Calculated properties

| formula | space group | method | theoretical band gap of the insulating spin channel [eV] |
|---|---|---|---|
| Gd5Sn4 | Pnma, No. 62 | r²SCAN | 0.72 |